{"compound": "Tl₂CaTe₂", "space_group": "R3̄m", "system": "temperature: 300, mass of: Ca, mass: 173.0", "method": "Boltzmann equation in PET-MAD, on a structure that the potential relaxed and DFT didn't, with Ca's mass set to 173", "share of the lattice thermal conductivity that is tunnelling between modes at 300 K by the Boltzmann equation in a learned potential, with one element's mass changed [%]": 8.00, "share of the heat-carrying phonons' scattering that is by four-phonon collisions at 300 K by the Boltzmann equation in a learned potential, with one element's mass changed [%]": 16.0, "free path beyond which half of the heat is carried at 300 K by the Boltzmann equation in a learned potential, with one element's mass changed [nm]": 9.1, "lattice thermal conductivity along a at 300 K by the Boltzmann equation in a learned potential, with one element's mass changed [W/(m K)]": 1.18, "lattice thermal conductivity along b at 300 K by the Boltzmann equation in a learned potential, with one element's mass changed [W/(m K)]": 1.18, "lattice thermal conductivity along c at 300 K by the Boltzmann equation in a learned potential, with one element's mass changed [W/(m K)]": 0.63}